Calculations on Ti7Co3Zn2C7 in P4/mmm with DFT (PBEsol) yield a volume of 10 Å³/atom. With r2SCAN+rVV10, we obtain for NiRhAl2 in I-4m2 a volume of 13 Å³/atom. Calculations on Ag2InSn3 in Fmm2, #42 with DFT (r2SCAN) yield a volume of 23 Å³/atom. With DFT (r2SCAN), we obtain for Ga7NP6 in R3m, #160 a volume of 19 Å³/atom. Calculations on Sc2Zr3N6 in C2/m with DFT (r2SCAN) yield a volume of 13 Å³/atom. With r2SCAN+U+rVV10, we obtain for NiAl2Cl8 in C2/c a volume of 24 Å³/atom.